Computed values

1. In4Ga2AsP3Sb2 in P1: PET-OMAD-S (machine-learned potential) unit-cell volume 319.5 Å³, number of atoms in the cell 12